First-principles data

* YUBi2 (P4/mmm): r²SCAN volume of the conventional unit cell 132.1 Å³, number of formula units Z 1, volume per atom 33.02 Å³
* KAuS (Cmcm): PBEsol+D3(BJ) unit cell volume 291.3 Å³, number of atoms in the cell 12, volume per atom 24.28 Å³